Simulation summary

| Formula | Space group | System | Theory | Lowest zone-center optical phonon frequency (negative if imaginary) [1/cm] |
|---|---|---|---|---|
| cubic MgCNi3 | Pm-3m, no. 221 | under biaxial strain of +1% in the (001) plane | DFT-PBEsol | 130.6 |